Calculated properties

| Compound | Space group | Functional | Result |
|---|---|---|---|
| Al6 Pd2 Pt1 | P4/mmm | r2SCAN | unit cell volume 154.5 Å³; number of formula units Z 1; volume per atom 17.17 Å³ |
| otavite (cadmium(II) carbonate) | R$\bar{3}$c | PET-OMAD-S (machine-learned potential) | cell volume (hexagonal axes) 343.0 Å³; number of formula units Z 6; volume per atom 11.43 Å³ |
| Bi1 Na2 O12 Sb1 Sr6 | R$\bar{3}$ | SevenNet-0+D3(BJ) (machine-learned potential) | unit cell volume (hexagonal axes, Z = 3) 992.2 Å³ |
| Ba2UCoO6 | Fm-3m | r2SCAN | volume of the unit cell 581.4 Å³; number of atoms in the cell 40; volume per atom 14.53 Å³ |
| Ba2GaSnP | P21/m | SevenNet-0 (machine-learned potential) | cell volume (10 atoms) 355.6 Å³ |
| S3 Se1 W2 | Pmc2$_{1}$ | PET-OMAD-S+D3(BJ) (machine-learned potential) | cell volume 205.8 Å³; number of formula units Z 2 |
| Al1 B1 Ga3 Sb5 | Imm2 | vdW-DF-cx | unit cell volume (Z = 2) 544.6 Å³; volume per atom 27.23 Å³ |
| Rb3LaSm2Te6 | C2/m | r²SCAN+rVV10 | unit cell volume (24 atoms) 930.5 Å³; volume per atom 38.77 Å³ |
| alpha-ThSi2-type LaSi2 | I41/amd | PBEsol | unit-cell volume 252.4 Å³; number of atoms in the cell 12 |
| Al1 As1 Ga2 P2 | Cm | LDA | unit cell volume 494.3 Å³; number of atoms in the cell 24; volume per atom 20.60 Å³ |
| C1 Si5 | R32 | r2SCAN | cell volume V (hexagonal axes, Z = 6) 585.9 Å³ |
| Ba2GaO3Br | P4/nmm | r²SCAN+D3(BJ) | cell volume 259.6 Å³; number of atoms in the cell 14 |
| C5FeS5 | C2/c | r²SCAN+rVV10 | volume of the unit cell (Z = 4) 987.5 Å³ |
| Mn2 Pt1 | Cmcm | r2SCAN | unit cell volume (12 atoms) 176.3 Å³ |
| Ga2 In4 Se5 Te1 | Cm | optB88-vdW | conventional cell volume 734.5 Å³; number of formula units Z 2 |
| Cu2 Ga5 Y1 | Immm | r2SCAN | unit-cell volume 266.1 Å³; number of formula units Z 2 |
| Ga1 Mn2 Ni4 Pb1 | R$\bar{3}$m | MACE-MPA-0 (machine-learned potential) | cell volume (hexagonal axes) 330.5 Å³; number of formula units Z 3 |
| Au1 Cs4 In1 Sn3 | Cc | PBE | cell volume V (Z = 4) 1625 Å³; volume per atom 45.14 Å³ |
| Ga7 Pt8 Ru1 Sn8 | F$\bar{4}$3m | r2SCAN | unit cell volume (Z = 4) 1905 Å³ |
| Al1 Pt1 V1 | F$\bar{4}$3m | HISS | unit-cell volume (Z = 4) 197.3 Å³ |
| C1 Ge1 Si3 Sn5 | Cm | PBEsol | conventional cell volume 492.4 Å³; number of atoms in the cell 20 |
| La3SnO | Pm-3m | AM05 | volume of the unit cell 124.4 Å³; number of atoms in the cell 5; volume per atom 24.89 Å³ |
| Cd1 F6 Rb2 Tl1 | I4/m | r2SCAN | unit-cell volume (20 atoms) 367.8 Å³ |
| WPt3 | Pm-3m | r2SCAN | cell volume V (4 atoms) 61.24 Å³ |